Calculated properties

Q: What does r²SCAN give for MgAu2Sn (space group Cmcm, orthorhombic)?
A: The shear modulus is 18.1 GPa, the E is 50.8 GPa, the Poisson's ratio σ is 0.40, the ρ is 11.3 g/cc, the bulk modulus under hydrostatic loading is 86.2 GPa and the universal elastic anisotropy index is 1.7.

Q: What does r²SCAN give for Sr3ZnRu2O9 (space group P-3m1, trigonal)?
A: The shear modulus is 77.2 GPa, the E is 200 GPa, the Poisson's ratio σ is 0.29, the ρ is 6.10 g/cc, the bulk modulus under hydrostatic loading is 162 GPa and the universal elastic anisotropy index is 0.03.

Q: What does r²SCAN give for Ca5Ga2Sn (space group I4/mcm, tetragonal)?
A: The shear modulus is 21.1 GPa, the E is 52.3 GPa, the Poisson's ratio σ is 0.24, the ρ is 3.18 g/cc, the bulk modulus under hydrostatic loading is 33.5 GPa and the universal elastic anisotropy index is 0.98.

Q: What does r²SCAN give for cubic Laves phase TaCo2?
A: The shear modulus is 101 GPa and the E is 264 GPa.

Task: estimate the r²SCAN result for Ag2MgP2S6 (space group C2/c).
Answer: shear modulus 15.1 GPa, E 39.1 GPa, Poisson's ratio σ 0.29, ρ 3.46 g/cc, bulk modulus under hydrostatic loading 21.3 GPa and universal elastic anisotropy index 6.5

Q: What does r2SCAN+rVV10 give for C6H16O4SSn (space group P-1, triclinic)?
A: The shear modulus is 5.5 GPa, the E is 14.3 GPa, the Poisson's ratio σ is 0.30, the ρ is 1.94 g/cc, the bulk modulus under hydrostatic loading is 11.4 GPa and the universal elastic anisotropy index is 2.9.

Q: What does r²SCAN give for GaV3O9 (space group C2/c, monoclinic)?
A: The shear modulus is 30 GPa and the E is 74 GPa.

Q: What does r²SCAN give for Mn2FeAl3 (space group P4/mmm, tetragonal)?
A: The shear modulus is 80 GPa and the E is 196 GPa.

Task: estimate the r²SCAN result for CsCl-type SmCd.
Answer: shear modulus 22.2 GPa, E 58.8 GPa, Poisson's ratio σ 0.33, ρ 8.00 g/cc, bulk modulus under hydrostatic loading 56.2 GPa and universal elastic anisotropy index 2.3

Q: What does r²SCAN give for MnFeIrGa (space group F-43m, cubic)?
A: The shear modulus is 68.6 GPa, the E is 181 GPa, the Poisson's ratio σ is 0.32, the ρ is 11.7 g/cc, the bulk modulus under hydrostatic loading is 166 GPa and the universal elastic anisotropy index is 4.2.

Q: What does r²SCAN give for InSiO3 (space group P-31m, trigonal)?
A: The shear modulus is 55.8 GPa, the E is 147 GPa, the Poisson's ratio σ is 0.32, the ρ is 4.75 g/cc, the bulk modulus under hydrostatic loading is 130 GPa and the universal elastic anisotropy index is 2.8.

Q: What does r²SCAN give for MnNiAs2 (space group Pmn21)?
A: The shear modulus is 43.6 GPa, the E is 112 GPa, the Poisson's ratio σ is 0.28 and the ρ is 7.07 g/cc.

Q: What does r²SCAN give for Tm5Mg24 (space group I-43m)?
A: The shear modulus is 24.2 GPa, the E is 61.0 GPa, the Poisson's ratio σ is 0.26, the ρ is 3.40 g/cc, the bulk modulus under hydrostatic loading is 42.8 GPa and the universal elastic anisotropy index is 0.33.

Q: What does r²SCAN give for RuRh2Pd (space group R-3m, rhombohedral)?
A: The shear modulus is 134 GPa, the E is 344 GPa, the Poisson's ratio σ is 0.28, the ρ is 12.3 g/cc, the bulk modulus under hydrostatic loading is 261 GPa and the universal elastic anisotropy index is 0.57.

Q: What does r2SCAN+rVV10 give for 1T-TiSe2 (space group P-3m1, trigonal)?
A: The shear modulus is 25.2 GPa, the E is 61.6 GPa, the Poisson's ratio σ is 0.22, the ρ is 5.17 g/cc, the bulk modulus under hydrostatic loading is 31.2 GPa and the universal elastic anisotropy index is 2.6.
As measured, TiSe2 (P-3m1) has a density of 5.26 g/cm³ (hexagonal).

Task: estimate the r2SCAN+rVV10 result for MgHgGe2As4 (space group I-4, tetragonal).
Answer: shear modulus 30 GPa and E 77 GPa